Rh2Si in Pnma by GGA-PBE => spin contribution to the Rh magnetic moment 0.00 μB